According to Boltzmann equation in r2SCAN+U, Na3Ga2V3O12 (C2/c, #15) (temperature: 300) has an average κ_lat (r2SCAN+U, 300 K) of 1.50 W/mK, a smallest principal value of the lattice thermal conductivity tensor at 300 K from the Boltzmann transport equation with r²SCAN+U of 1.28 W/mK, a κ_lat anisotropy ratio (max/min) at 300 K from BTE calculations using r2SCAN with a Hubbard U correction of 1.44, an average frequency-normalised phonon broadening at 300 K from r2SCAN+U Boltzmann transport calculations of 5.03 % and a proportion of κ_lat due to intermode phonon tunnelling at 300 K (Boltzmann transport, r²SCAN+U) of 49.91 %.